DFT results

Rb3B6O10Br [R3m] was studied in r²SCAN, where its 4p orbital population per Br atom (occupied states) equals 5.8 and its VBM-referenced center of mass of the occupied Br 4p partial DOS equals -0.18 eV.

Within r²SCAN, the sodium actinium aluminum hydride Na2AcAlH8 [P2/m] is found to have a 1s orbital population per H atom (occupied states) of 1.2 and a VBM-referenced center of mass of the occupied H 1s partial DOS of -2.90 eV.

Tl2InCl3 [Cmcm] was studied in r²SCAN+rVV10, where its 3p orbital population per Cl atom (occupied states) equals 5.4 and its VBM-referenced center of mass of the occupied Cl 3p partial DOS equals -2.53 eV.

Within r²SCAN, intermetallic Mg3Cu2Ga9 [Immm] is found to have a 3d orbital population per Cu atom (occupied states) of 9.7, a barycentre of the filled part of the Cu 3d band referenced to the Fermi energy of -3.83 eV, a 4s orbital population per Ga atom (occupied states) of 1.1, a barycentre of the filled part of the Ga 4s band referenced to the Fermi energy of -6.86 eV, a 4p orbital population per Ga atom (occupied states) of 2.5 and a barycentre of the filled part of the Ga 4p band referenced to the Fermi energy of -4.00 eV.

Fe8SiO12 [P2_1/m] was studied in r²SCAN+U, where its 3d orbital population per Fe atom (occupied states) equals 5.9, its VBM-referenced center of mass of the occupied Fe 3d partial DOS equals -5.17 eV, its 3p orbital population per Si atom (occupied states) equals 0.9, its VBM-referenced center of mass of the occupied Si 3p partial DOS equals -6.36 eV, its 2p orbital population per O atom (occupied states) equals 5.2 and its VBM-referenced center of mass of the occupied O 2p partial DOS equals -4.55 eV.

Within r²SCAN, CrON [C2/m] is found to have a 3d orbital population per Cr atom (occupied states) of 4.1, a VBM-referenced center of mass of the occupied Cr 3d partial DOS of -3.36 eV, a 2p orbital population per O atom (occupied states) of 4.9, a VBM-referenced center of mass of the occupied O 2p partial DOS of -5.13 eV, a 2p orbital population per N atom (occupied states) of 3.5 and a VBM-referenced center of mass of the occupied N 2p partial DOS of -5.32 eV.

Within r²SCAN+U, the barium copper osmium oxide Ba2CuOsO6 [I4/mmm] is found to have a 5p orbital population per Ba atom (occupied states) of 5.9, a barycentre of the filled part of the Ba 5p band referenced to the Fermi energy of -11.78 eV, a 3d orbital population per Cu atom (occupied states) of 9.2, a barycentre of the filled part of the Cu 3d band referenced to the Fermi energy of -4.67 eV, a 5d orbital population per Os atom (occupied states) of 5.1 and a barycentre of the filled part of the Os 5d band referenced to the Fermi energy of -5.41 eV.

Within r²SCAN, α-boron [R-3m] is found to have a 2p orbital population per B atom (occupied states) of 2.3 and a VBM-referenced center of mass of the occupied B 2p partial DOS of -5.66 eV.